Computed values

| crystal | space group | method | remark | result |
|---|---|---|---|---|
| CrMnPt₆ | #123 | PET-OMat-S (machine-learned potential) | - | unit cell volume 120.1 Å³; number of formula units Z 1 |
| CuGe₂P₃ | #44 | HSE06 | - | unit cell volume 230.9 Å³; number of formula units Z 2; volume per atom 19.24 Å³ |
| BaSrTi2O6 | Pmm2 | SevenNet-l3i5+D3(BJ) (machine-learned potential) | - | unit cell volume (10 atoms) 125.3 Å³ |
| Li4CuZnSi2 | P-4m2 | r2SCAN | - | unit cell volume (Z = 1) 102.9 Å³ |
| BaCuO₄ | #2 | r2SCAN | - | unit cell volume 171.6 Å³; number of formula units Z 2; volume per atom 14.30 Å³ |
| ZnB₂C₈N₈ | #164 | HSE06+D3 | - | unit cell volume 290.9 Å³; number of formula units Z 1 |
| Cs₂Ba₃Sr₃ | #160 | PBE | - | unit cell volume (hexagonal axes, 24 atoms) 1609 Å³ |
| SnGeSi₂O₈ | #143 | PBEsol | - | unit cell volume 218.5 Å³; number of atoms in the cell 12 |
| Pb₂O₃ | #14 | r2SCAN | - | unit cell volume 312.6 Å³; number of atoms in the cell 20; volume per atom 15.63 Å³ |
| AsSbSeTe₂ | #8 | PBE+D3(BJ) | - | unit cell volume 550.5 Å³; number of atoms in the cell 20 |
| Ti₂NbMo₃N₆ | #146 | r2SCAN | - | unit cell volume (hexagonal axes, 36 atoms) 359.5 Å³; volume per atom 9.986 Å³ |
| SbI3 | P-31m | LDA | - | unit cell volume 312.9 Å³; number of atoms in the cell 8 |
| CoNi8 | I4/mmm | HISS | - | unit cell volume (Z = 2) 206.6 Å³ |
| PtNiF2 | R-3m | r2SCAN+rVV10 | - | unit cell volume (hexagonal axes) 169.0 Å³; number of formula units Z 3; volume per atom 14.08 Å³ |
| MgHf3Ru4 | P4/mmm | r2SCAN | - | unit cell volume (Z = 1) 131.3 Å³ |
| SnZnSeTe | #6 | MS1 | - | unit cell volume (4 atoms) 120.7 Å³ |
| K₂PdTe₂ | #71 | PBEsol | - | unit cell volume (Z = 2) 317.7 Å³ |
| CaPdO₃ | #12 | PBEsol | - | unit cell volume 248.7 Å³; number of formula units Z 4 |
| TiSnSSe₃ | #8 | r2SCAN+D3(BJ) | doubtful | unit cell volume (Z = 2) 282.1 Å³ |
| ScAs3Se4Te2 | Cm | r2SCAN+D3(BJ) | - | unit cell volume (Z = 2) 521.8 Å³; volume per atom 26.09 Å³ |
| SrScIn | #194 | r2SCAN | - | unit cell volume 180.1 Å³; number of atoms in the cell 6 |
| 211 MAX phase Hf₂AlC | - | PBEsol | - | unit cell volume (Z = 2) 130.2 Å³; volume per atom 16.27 Å³ |
| Ni₂Pd₃Cl₁₀ | #12 | r2SCAN+U+rVV10 | - | unit cell volume 633.0 Å³; number of atoms in the cell 30 |
| Fe3Pd | Fm-3m | r2SCAN | - | unit cell volume (16 atoms) 206.1 Å³ |
| TiW₇ | #229 | EAM (force field) | - | unit cell volume 256.6 Å³; number of formula units Z 2 |
| Ba₃Cd₃SbAs₂H₃ | #146 | r2SCAN+SOC | - | unit cell volume (hexagonal axes) 870.7 Å³; number of formula units Z 3 |
| cubic perovskite PbTiO₃ | - | MACE-MPA-0 (machine-learned potential) | - | unit cell volume (5 atoms) 62.81 Å³; volume per atom 12.56 Å³ |
| Sr₂GdCu₂NbO₈ | #140 | r2SCAN | - | unit cell volume 693.3 Å³; number of formula units Z 4 |
| Ba3Al2O6 | I4/mmm | r2SCAN | - | unit cell volume 324.9 Å³; number of formula units Z 2 |
| CdTe | Ima2 | r2SCAN+rVV10 | - | unit cell volume (Z = 20) 1561 Å³; volume per atom 39.03 Å³ |
| NaAlNBr | #160 | rev-vdW-DF2 | - | unit cell volume (hexagonal axes, Z = 3) 278.7 Å³ |
| FePt | #221 | PBEsol | - | unit cell volume (Z = 1) 27.42 Å³ |